{"formula": "Ba4Ir3TaO12(10-14) surface", "sg": "R-3m", "case": "top layer half a plane of Ba2O2, then Ir", "xc": "DFT (r2SCAN)", "workfunction [eV]": 3.52}
{"formula": "Y3AgZn2(101) surface", "sg": "P4/mmm", "case": "10.1 Å slab", "xc": "hybrid DFT (HSE06)", "workfunction [eV]": 3.31}